First-principles data

With r²SCAN+rVV10, we obtain for RbNpO3 (Pm-3m) a cell volume of 79.25 Å³, a number of formula units Z of 1 and a volume per atom of 15.85 Å³. With hybrid DFT (HSE06), we obtain for ilmenite-type CdSnO3 a cell volume (hexagonal axes) of 389.7 Å³ and a number of atoms in the cell of 30. Calculations on Cd4PtO6 (R-3c) with DFT (r2SCAN) yield a unit cell volume (hexagonal axes, 66 atoms) of 879.8 Å³. With DFT (LDA), we obtain for GeSb (F-43m) a cell volume V (8 atoms) of 249.9 Å³. With SevenNet-l3i5 (machine-learned potential), we obtain for Ta5Sb (P2/m) (remark: doubtful: it relaxed to a cell whose proportions differ from the given one's by over 8%) a unit-cell volume of 112.2 Å³ and a number of formula units Z of 1. Calculations on PbSiCSn (P3m1) with DFT-PBEsol yield a conventional cell volume of 86.05 Å³ and a number of formula units Z of 1. With DFT-PBEsol, we obtain for wurtzite GaAs (P63mc) a unit cell volume of 90.54 Å³ and a number of atoms in the cell of 4. With WC, we obtain for Ga (Cmcm) a volume of the unit cell of 73.00 Å³ and a number of atoms in the cell of 4.